{"compound": "CaLa2AlN", "space_group": "No. 123", "method": "r²SCAN+rVV10", "energy above hull [meV/atom]": 0.0, "cohesive energy [eV/atom]": 4.71, "states at Fermi level [per eV per atom]": 0.34, "unenhanced Sommerfeld coefficient [mJ/(mol K²)]": 4.05, "density [g/cm³]": 4.71}
{"compound": "CsCl-type potassium fluoride (KF)", "method": "r²SCAN", "vibrational entropy (50 K) [J/(mol K)]": 5.6, "vibrational entropy (100 K) [J/(mol K)]": 21.2, "vibrational entropy (200 K) [J/(mol K)]": 48.0, "vibrational entropy (298 K) [J/(mol K)]": 66.4, "vibrational entropy (600 K) [J/(mol K)]": 100.2, "vibrational entropy (1000 K) [J/(mol K)]": 125.4, "experiment": "KF (Fm-3m): standard entropy = 66.57 J/(mol K) (298 K)"}
{"compound": "Cd4Co", "space_group": "I4/m", "method": "PBEsol+DMFT", "electronic heat capacity coefficient γ [mJ/(mol K²)]": 7.425}
{"compound": "CaNi2Ga3", "space_group": "No. 191", "method": "r²SCAN", "energy above hull [meV/atom]": 60, "cohesive energy [eV/atom]": 3.77, "states at Fermi level [per eV per atom]": 0.59, "unenhanced Sommerfeld coefficient [mJ/(mol K²)]": 8.34, "density [g/cm³]": 6.43}